First-principles data

Compound & Symmetry & System & Functional & Result \\
\hline
Li$_2$Ga$_2$STe$_3$ & C2 & - & MACE-MPA-0 (machine-learned potential) & incompressibility 28 GPa \\
TaBrCl$_4$ & P-1 & - & r2SCAN+rVV10 & Bader partial charge averaged over Ta sites 2.52 e; Bader partial charge averaged over Br sites -0.52 e; Bader partial charge averaged over Cl sites -0.50 e \\
ZrBeGe & P6$_3$/mmc & - & DFT (r2SCAN) & absorptive part of the interband relative permittivity at 0.5 eV 63; absorptive part of the interband relative permittivity at 0.75 eV 43; absorptive part of the interband relative permittivity at 1 eV 32; absorptive part of the interband relative permittivity at 1.25 eV 27; absorptive part of the interband relative permittivity at 1.5 eV 24; absorptive part of the interband relative permittivity at 2 eV 21 \\
half-Heusler HfCoAs & - & - & DFT (r2SCAN) & atomic volume 16.0 Å³/atom \\
Fe$_3$Ru & P4/mmm & - & DFT (r2SCAN) & real part of the dielectric constant at a wavelength of 633 nm 0.10; imaginary relative permittivity (2nk) at 633 nm 26 \\
C$_8$H$_8$ClNO & Cc & - & r2SCAN+rVV10 & principal component of the electric field gradient at the oxygen site -14.7 ×10²¹ V/m²; η$_Q$(O) 0.30; O quadrupolar coupling constant C$_Q$ (absolute value) 9.09 MHz; highest O NQR frequency 2.68 MHz; principal component of the electric field gradient at the nitrogen site -6.38 ×10²¹ V/m²; η$_Q$(N) 0.53 \\
Pt$_5$Al & Cmmm & - & PET-OMat-S (machine-learned potential) & incompressibility 225 GPa \\
Co$_4$Pt$_6$Ni$_2$CuAu$_3$ & P1 & - & PBEsol+DMFT & maximum long-time d-shell magnetic moment in the paramagnetic phase 1.657 μB; largest instantaneous d-shell moment m$_{inst}$ 1.897 μB \\
CuCdAlTe$_3$ & Cm & - & HSE06 with spin-orbit coupling where it matters, averaged at 300 K, over all directions & avg. m$_h$* at the HSE06 level 0.38 m_0 \\
WHf2S5Te & P3m1 & - & DFT-LDA & atomic volume 19.9 Å³/atom \\
NiPd2Ag & P4/mmm & (102) surface & DFT (r2SCAN) & work function Φ 4.69 eV \\
La$_2$ZnSb & Amm2 & - & r2SCAN+rVV10 & plasma energy ħω_p 2.20 eV; Fermi-surface rms average of v$_F$ 2.63 ×10⁵ m/s; ρλ 30.0 ×10⁻¹⁶ Ω m²; minimum plasma energy ħω_p 1.44 eV; max. plasma freq. 3.14 eV; resistivity × MFP along the best axis 16.4 ×10⁻¹⁶ Ω m² \\